Compound; Symmetry; Theory; Result
Zn2AgF5; Cmcm; PBEsol; unit cell volume (Z = 4) 414.1 Å³
Ba3Bi2; P-3m1; PBEsol+U; "cell volume V 223.9 Å³; number of formula units Z 1; volume per atom 44.78 Å³"
ScPtGa; P-6m2; r2SCAN; "cell volume (Z = 1) 52.05 Å³; volume per atom 17.35 Å³"
YSc3In2N6; C2/m; PBEsol; "unit cell volume 292.2 Å³; number of atoms in the cell 24"
Ca6HfS8; Fm-3m; r2SCAN; "unit-cell volume 1439 Å³; number of formula units Z 4"
zinc-blende BN; -; PBE; "unit-cell volume 47.74 Å³; number of formula units Z 4"
Li2HgSiS2Se2; C2; rev-vdW-DF2; cell volume (16 atoms) 359.0 Å³
BaSrAg2AsSb; Imm2; PBEsol; unit cell volume (24 atoms) 654.8 Å³